Computed values

Cu1 Ti1 W1 [I4mm, no. 107] was studied in DFT-HSE06, where its unit-cell volume (6 atoms) equals 87.77 Å³.
Within PET-OMat-S (machine-learned potential), Te [Pm-3m, no. 221] is found to have a volume of the unit cell of 32.87 Å³ and a number of atoms in the cell of 1.
Al1 As2 Ga4 P3 [R3m, no. 160] was studied in DFT-PBEsol, where its volume of the conventional unit cell (hexagonal axes) equals 635.1 Å³, its number of formula units Z equals 3 and its volume per atom equals 21.17 Å³.
Ga1 N2 Sc1 [P3m1, no. 156] was studied in DFT-PBE, where its volume of the unit cell equals 52.91 Å³ and its number of formula units Z equals 1.
Within SevenNet-0 (machine-learned potential), Co1 Ni2 Pd1 [P-6m2, no. 187] is found to have a volume of the conventional unit cell (Z = 1) of 48.67 Å³ and a volume per atom of 12.17 Å³.
Within r2SCAN+SOC, Ga1 In3 N3 Sb1 [Pmm2, no. 25] is found to have a cell volume of 142.0 Å³, a number of formula units Z of 1 and a volume per atom of 17.75 Å³.
Al1 Ga1 Ru4 Sc2 [P4/mmm, no. 123] was studied in PET-MAD-S 1.6 (machine-learned potential), where its cell volume V (8 atoms) equals 118.6 Å³.
Ge5 O4 Rb20 [I222, no. 23] was studied in DFT-r2SCAN, where its conventional cell volume equals 3524 Å³ and its number of formula units Z equals 2.
Within DFT-PBEsol, B2 CoAl is found to have a conventional cell volume of 22.66 Å³ and a number of atoms in the cell of 2.
C5 Ta4 W1 [I4/mmm, no. 139] was studied in MACE-MPA-0 (machine-learned potential), where its volume of the unit cell (Z = 2) equals 220.7 Å³ and its volume per atom equals 11.04 Å³.
Ca2MgPbGe2 [P-4m2] was studied in SevenNet-l3i5 (machine-learned potential), where its cell volume V (Z = 1) equals 165.0 Å³.
Within PET-OMAD-S (machine-learned potential), Ag1 Cu1 Sc2 Se4 [I-42m, no. 121] is found to have a volume of the unit cell (16 atoms) of 399.2 Å³.
Ca2 S5 Te1 Zn4 [P3, no. 143] was studied in PET-OMAD-S (machine-learned potential), where its cell volume equals 285.3 Å³ and its number of atoms in the cell equals 12.
Within DFT-r2SCAN, Cs3TaS2Po2 [Fmm2] is found to have a unit cell volume of 1468 Å³ and a number of formula units Z of 4.
Within DFT-r2SCAN, Ag4Al [R-3m] is found to have a unit cell volume (hexagonal axes, 15 atoms) of 253.7 Å³.
Within r2SCAN+D4, β-GeSe2 is found to have a cell volume V of 1434 Å³, a number of formula units Z of 16 and a volume per atom of 29.88 Å³.
Within DFT (LDA), Ge1 Pb1 S1 Se1 [Amm2, no. 38] is found to have a volume of the conventional unit cell of 181.1 Å³, a number of formula units Z of 2 and a volume per atom of 22.64 Å³.
Within DFT-PBE, face-centered cubic Pd is found to have a unit-cell volume of 61.42 Å³ and a number of atoms in the cell of 4.
In1 Nb1 S4 [P2/c, no. 13] was studied in DFT (LDA), where its cell volume V equals 244.4 Å³ and its number of formula units Z equals 2.
Within DFT-PBEsol, gamma-Ge3N4 is found to have a conventional cell volume (56 atoms) of 557.7 Å³.
Within DFT-r2SCAN, Fe12 P7 Y2 [P-6, no. 174] is found to have a unit cell volume of 265.0 Å³ and a number of atoms in the cell of 21.
Within DFT-PBEsol, Al1 Ni1 Y1 [P-62m, no. 189] is found to have a unit cell volume of 158.4 Å³, a number of atoms in the cell of 9 and a volume per atom of 17.60 Å³.
Zr3Sn [I-4] was studied in DFT-PBEsol, where its unit cell volume (Z = 8) equals 725.1 Å³.
Ba2SnO2Te2 [P21/m] was studied in SevenNet-0 (machine-learned potential), where its unit-cell volume (Z = 2) equals 500.3 Å³ and its volume per atom equals 35.73 Å³.